## PtZnF₆ in #163
r²SCAN results
vibrational free energy (50 K): 56 meV/atom
vibrational free energy (100 K): 53 meV/atom
vibrational free energy (200 K): 42 meV/atom
vibrational free energy (298 K): 22 meV/atom
vibrational free energy (600 K): -78 meV/atom
vibrational free energy (1000 K): -267 meV/atom

## C₆H₈MnO₄ in #15
r2SCAN+rVV10 results
vibrational free energy (50 K): 202 meV/atom
vibrational free energy (100 K): 201 meV/atom
vibrational free energy (200 K): 195 meV/atom
vibrational free energy (298 K): 185 meV/atom
vibrational free energy (600 K): 136 meV/atom
vibrational free energy (1000 K): 33 meV/atom

## LiYbF4 in I41/a
r²SCAN results
vibrational free energy (50 K): 53 meV/atom
vibrational free energy (100 K): 52 meV/atom
vibrational free energy (200 K): 41 meV/atom
vibrational free energy (298 K): 22 meV/atom
vibrational free energy (600 K): -75 meV/atom
vibrational free energy (1000 K): -261 meV/atom

## Ag₃SbF₁₂ in #2
r²SCAN results
vibrational free energy (50 K): 47 meV/atom
vibrational free energy (100 K): 43 meV/atom
vibrational free energy (200 K): 27 meV/atom
vibrational free energy (298 K): 1 meV/atom
vibrational free energy (600 K): -118 meV/atom
vibrational free energy (1000 K): -332 meV/atom

## indium monosulfide (InS) in #194
r2SCAN+rVV10 results
vibrational free energy (50 K): 33 meV/atom
vibrational free energy (100 K): 28 meV/atom
vibrational free energy (200 K): 8 meV/atom
vibrational free energy (298 K): -23 meV/atom
vibrational free energy (600 K): -160 meV/atom
vibrational free energy (1000 K): -400 meV/atom

## VMnNaO₄ in #62
r2SCAN+U results
vibrational free energy (50 K): 65 meV/atom
vibrational free energy (100 K): 63 meV/atom
vibrational free energy (200 K): 51 meV/atom
vibrational free energy (298 K): 33 meV/atom
vibrational free energy (600 K): -62 meV/atom
vibrational free energy (1000 K): -242 meV/atom

## AuTiF6 in P-1
r2SCAN+U+rVV10 results
vibrational free energy (50 K): 50 meV/atom
vibrational free energy (100 K): 47 meV/atom
vibrational free energy (200 K): 31 meV/atom
vibrational free energy (298 K): 7 meV/atom
vibrational free energy (600 K): -105 meV/atom
vibrational free energy (1000 K): -312 meV/atom

## Fe4O3F5 in Cmcm
r2SCAN+U results
vibrational free energy (50 K): 58 meV/atom
vibrational free energy (100 K): 57 meV/atom
vibrational free energy (200 K): 47 meV/atom
vibrational free energy (298 K): 30 meV/atom
vibrational free energy (600 K): -62 meV/atom
vibrational free energy (1000 K): -240 meV/atom

## RbNbO(AsO4)Cl in P4/nmm
r²SCAN results
vibrational free energy (50 K): 62 meV/atom
vibrational free energy (100 K): 59 meV/atom
vibrational free energy (200 K): 44 meV/atom
vibrational free energy (298 K): 20 meV/atom
vibrational free energy (600 K): -88 meV/atom
vibrational free energy (1000 K): -286 meV/atom

## UBa₃TlS₆ in #167
r2SCAN+rVV10 results
vibrational free energy (50 K): 26 meV/atom
vibrational free energy (100 K): 20 meV/atom
vibrational free energy (200 K): -5 meV/atom
vibrational free energy (298 K): -40 meV/atom
vibrational free energy (600 K): -192 meV/atom
vibrational free energy (1000 K): -454 meV/atom

## CuGeSiP3 in Cm
r²SCAN results
vibrational free energy (50 K): 51 meV/atom
vibrational free energy (100 K): 49 meV/atom
vibrational free energy (200 K): 38 meV/atom
vibrational free energy (298 K): 17 meV/atom
vibrational free energy (600 K): -84 meV/atom
vibrational free energy (1000 K): -275 meV/atom

## NiZnF₆ in #148
r2SCAN+U results
vibrational free energy (50 K): 60 meV/atom
vibrational free energy (100 K): 59 meV/atom
vibrational free energy (200 K): 49 meV/atom
vibrational free energy (298 K): 31 meV/atom
vibrational free energy (600 K): -61 meV/atom
vibrational free energy (1000 K): -240 meV/atom